Simulation summary

At the r2SCAN+rVV10 level, CrHf3Se8 (space group R-3m) shows an average on-site force constant of Cr of 128 N/m, an average on-site force constant of Hf of 157 N/m and an average on-site force constant of Se of 117 N/m. According to r2SCAN, MgSeO3·2H2O (space group P21/c) has an average on-site force constant of Mg of 168 N/m, an average on-site force constant of H of 258 N/m, an average on-site force constant of Se of 583 N/m and an average on-site force constant of O of 368 N/m. According to r2SCAN, Zr9V4S (space group Cmcm) has an average on-site force constant of Zr of 105 N/m, an average on-site force constant of V of 91 N/m and an average on-site force constant of S of 125 N/m. According to r2SCAN, YAuO3 (space group P21/m) has an average on-site force constant of Y of 217 N/m, an average on-site force constant of Au of 457 N/m and an average on-site force constant of O of 211 N/m.